Sc4IrGe8 [Pmm2] by r2SCAN => occupation n_3d per Sc atom 1.9, barycentre of the filled part of the Sc 3d band referenced to the Fermi energy -2.06 eV, occupation n_5d per Ir atom 8.1, barycentre of the filled part of the Ir 5d band referenced to the Fermi energy -3.39 eV, occupation n_4s per Ge atom 1.4, barycentre of the filled part of the Ge 4s band referenced to the Fermi energy -8.64 eV
BaCuAsSe3 [P21/m] by r²SCAN+rVV10 shifted to the HSE06 gap => calculated onset energy in excess of the band gap E_g 0.94 eV, E_onset (direct absorption, α = 10/μm) 2.39 eV, linear absorption coefficient (direct transitions, 589 nm) 6.1 per μm, ideal solar cell efficiency for a 0.5 μm thick absorber with direct absorption only 13.8 %
Co2FeF6 [P42/mnm] by r²SCAN+U => c_v at 298 K 0.668 kJ/(kg K)
lutetium nickelate perovskite [P21/c] by r²SCAN+U => shear modulus μ 91.9 GPa, elastic modulus (E) 239 GPa, Poisson coefficient 0.30, crystal density 9.10 g/cm³, modulus of hydrostatic compression 201 GPa, elastic anisotropy index Aᵁ 0.14